{"formula": "ZrPt2Zn", "sg": "Pmmn", "xc": "r2SCAN", "elastic constant (C11) [GPa]": 297, "elastic constant (C12) [GPa]": 98.7, "elastic constant (C13) [GPa]": 174, "elastic constant (C22) [GPa]": 355, "elastic constant (C23) [GPa]": 119, "elastic constant (C33) [GPa]": 279}
{"formula": "SrAg2SiSeS3", "sg": "P1", "xc": "r2SCAN", "elastic constant (C45) [GPa]": 3.5, "elastic constant (C46) [GPa]": 0.4, "elastic constant (C56) [GPa]": -1.4}
{"formula": "scheelite-type O4VY", "xc": "r2SCAN", "elastic constant (C11) [GPa]": 257, "elastic constant (C12) [GPa]": 128, "elastic constant (C13) [GPa]": 103, "elastic constant (C33) [GPa]": 223, "elastic constant (C44) [GPa]": 60.9, "elastic constant (C66) [GPa]": 76.6}
{"formula": "C14H15ClO2", "sg": "P21, #4", "xc": "r²SCAN+rVV10", "elastic constant (C11) [GPa]": 15.0, "elastic constant (C12) [GPa]": 5.5, "elastic constant (C13) [GPa]": 6.6, "elastic constant (C22) [GPa]": 19.8, "elastic constant (C23) [GPa]": 8.2, "elastic constant (C33) [GPa]": 18.0}
{"formula": "Au6Mg2Pd", "sg": "C2/m, #12", "xc": "r2SCAN", "elastic constant (C46) [GPa]": 1.6}
{"formula": "Se6Sn2Te", "sg": "C2/m, #12", "xc": "r²SCAN+rVV10", "elastic constant (C46) [GPa]": 11.2}
{"formula": "Ca3Ga4Pt4", "sg": "I-43m, #217", "xc": "r2SCAN", "elastic constant (C11) [GPa]": 154, "elastic constant (C12) [GPa]": 78.4, "elastic constant (C44) [GPa]": 28.9}
{"formula": "Li8NbO6", "sg": "P-1", "xc": "r2SCAN", "elastic constant (C24) [GPa]": -0.7, "elastic constant (C25) [GPa]": -23.1, "elastic constant (C26) [GPa]": -3.7, "elastic constant (C34) [GPa]": 2.5, "elastic constant (C35) [GPa]": -11.4, "elastic constant (C36) [GPa]": 3.1}